- TiV2Au (P42/mmc): r2SCAN largest spin moment within a sphere 1.41 μB, best other order less best altermagnet -78 meV per magnetic atom
- RbCrP2Se5S2 (C2): r²SCAN+rVV10 largest spin moment within a sphere 2.78 μB
- V2Te (P4/nmm): r²SCAN+rVV10 largest spin moment within a sphere 0.94 μB
- SrLaMnSbO6 (Pc): r²SCAN+U largest spin moment within a sphere 4.21 μB, best other order less best altermagnet -0.2 meV per magnetic atom